Calculated properties

1. C5FeO5 (C2/c), (001) in-plane biaxial strain of +1%: HSE06+D3 (remark: doubtful) hole mass (harmonic mean over directions) 7.059 m_e
2. Al2ZnSe2S2 (P2): DFT-PBEsol (remark: doubtful) hole mass (harmonic mean over directions) 0.537 m_e
3. MgPbSn2Te4 (P2/m): AK13 (remark: doubtful) hole mass (harmonic mean over directions) 0.079 m_e
4. ZnMg2BN3 (P63/mmc), (0001) in-plane biaxial strain of -2.25%: DFT-PBEsol hole mass (harmonic mean over directions) 0.436 m_e, energy relative to the unstrained cell 10.63 meV/atom, mean in-plane stress, positive in tension -6.426 GPa